DFT (PBE) predicts that cubic NaCrSe2 (Fd-3m) has a volume of the conventional unit cell (Z = 16) of 1326 Å³. MACE-MPA-0 (machine-learned potential) gives tetragonal Pd9NiAg2 (P4/mmm) a volume of the unit cell of 186.1 Å³, a number of formula units Z of 1 and a volume per atom of 15.51 Å³. r2SCAN meta-GGA gives rhombohedral GaO(OH) (R3m) a volume of the unit cell (hexagonal axes, 12 atoms) of 105.6 Å³ and a volume per atom of 8.800 Å³. Stillinger-Weber (force field) gives CdZn2HgSe3Te (Cm) a unit cell volume (16 atoms) of 427.1 Å³. r²SCAN+rVV10 predicts that tetragonal Pb2LaCl2F5 (I4/mmm) has a cell volume V of 335.8 Å³ and a number of atoms in the cell of 20. r²SCAN+U gives tetragonal MgNi2F6 (P42/mnm) a cell volume V of 198.9 Å³ and a number of atoms in the cell of 18. r2SCAN meta-GGA gives Ni2Rh2GeSi (P4mm) a unit cell volume (6 atoms) of 75.06 Å³. DFT (PBEsol) predicts that monoclinic Au4AgGa (P2/m) has a unit cell volume (6 atoms) of 100.2 Å³.